La2Ag2Si3 in Cmcm by r2SCAN => 5d orbital population per La atom (occupied states) 2.3, DOS-weighted average of E − E$_{F}$ over occupied La 5d states -2.61 eV, 4f orbital population per La atom (occupied states) 0.2, DOS-weighted average of E − E$_{F}$ over occupied La 4f states -2.09 eV, 4d orbital population per Ag atom (occupied states) 9.7, DOS-weighted average of E − E$_{F}$ over occupied Ag 4d states -5.45 eV
F$_{6}$FeTa in Fm-3m, -1% [001] uniaxial strain by CHGNet 0.3.0 (machine-learned potential) => lowest optical-branch frequency at the BZ center (negative for an imaginary mode) -60.15 cm^-1
Sr2Cu2Al3 in C2/m by r2SCAN => V$_{zz}$(Sr) 8.89 ×10²¹ V/m², EFG asymmetry (Sr) 0.95, Sr NQCC (absolute value) 65.6 MHz, highest NQR transition frequency for Sr 10.1 MHz, V$_{zz}$(Cu) 1.93 ×10²¹ V/m², EFG asymmetry (Cu) 0.52
Co$_{2}$Ga$_{2}$Se$_{5}$ in P-3m1 by rVV10 => crystallographic density D$_{x}$ 5.590 g/cc, mean NN distance 2.468 Å, cell length a 3.777 Å, c 15.68 Å, mean bond length between the Co site and its 6 nearest neighbours 2.542 Å